Computed values

r²SCAN+U+rVV10 predicts that KAgVBr₆ (C2, no. 5) has an energy offset ΔE to the next same-spin valence band of 0.03 eV.
r2SCAN gives Ca₂Ru₇O₁₈ (P-1, no. 2) an energy offset ΔE to the next same-spin valence band of 0.02 eV.